Simulation summary

Compound  Space group  Theory  Vibrational entropy (50 K) [J/(mol K)]  Vibrational entropy (100 K) [J/(mol K)]  Vibrational entropy (200 K) [J/(mol K)]  Vibrational entropy (298 K) [J/(mol K)]  Vibrational entropy (600 K) [J/(mol K)]  Vibrational entropy (1000 K) [J/(mol K)]
L12 Mn3Ge  Pm-3m  DFT (r2SCAN)  7.2  33.6  84.4  120.4  187.6  238.0
monoclinic Mg(H2PO4)2·2H2O  P2_1/c, #14  r²SCAN+rVV10  17  63  160  248  468  674
orthorhombic CoGe2Sm  Cmcm, #63  DFT (r2SCAN)  14.4  48.4  102.4  139.2  206.8  257.2
Sn(SO4)2·2H2O  P21/c  r²SCAN+rVV10  22  70  162  243  437  614
orthorhombic AgCs2I3  Pnma, #62  r²SCAN+rVV10  100.8  190.2  289.2  348.6  452.4  529.2
orthorhombic GaLaPt  Pnma, #62  DFT (r2SCAN)  22.2  57.3  103.5  132.3  183.9  222.0
tetragonal F8RbTc  P4/nmm, #129  DFT (r2SCAN)  61  120  210  282  435  557
pseudowollastonite-type BaGeO3  -  DFT (r2SCAN)  12.5  39.5  86.5  122.5  197.5  258.5
cubic perovskite F3KMg  -  DFT (r2SCAN)  5.5  29.0  79.0  119.0  199.0  261.0
monoclinic MnO7P2Sr  P2_1/c, #14  r²SCAN+U  14  55  135  201  350  477
tetragonal As2CaPd2  I4/mmm, #139  DFT (r2SCAN)  32.0  82.5  155.5  202.5  288.0  351.5
monoclinic C2Ti2V  C2/m, #12  DFT (r2SCAN)  1.5  11.5  43.5  75.0  147.5  207.5